First-principles data

crystal	space group	functional	lowest zone-center optical phonon frequency (negative if imaginary) [cm^-1]
tetragonal Co4 Cu1 Mo1	#97	EAM (force field)	-83.12